1. Sr2Au2AsPO8 [Amm2]: MACE-MPA-0 (machine-learned potential) bulk modulus 87 GPa
2. alpha-copper(II) iodate: r2SCAN+U+rVV10 bulk modulus 43 GPa
3. La2MgS4 [Pnma]: r2SCAN+rVV10 bulk modulus 57 GPa
4. C2H10CeCl3O3 [P-1]: r2SCAN+rVV10 bulk modulus 19 GPa
5. Zr2Se3S [Pmn2_1]: r2SCAN+rVV10 bulk modulus 34 GPa
6. W4Ru [I4/mmm]: DFT (PBEsol) bulk modulus 316 GPa
7. Rb6AlSb3 [P2_1/m]: r2SCAN+rVV10 bulk modulus 16 GPa
8. MnFePo2 [Pccm]: r2SCAN+rVV10 bulk modulus 20 GPa
9. Mg2CuAl [P6_3/mmc]: DFT (r2SCAN) bulk modulus 68 GPa
10. BaCaRhIn2 [P4/mmm]: DFT (r2SCAN) bulk modulus 51 GPa
11. Hf6Ti6AlIn3 [Fmm2]: PET-OMAD-S (machine-learned potential) bulk modulus 107 GPa
12. Ti3Mn3O [P31m], 1 + 1 superlattice: MACE-MPA-0 (machine-learned potential) bulk modulus 88 GPa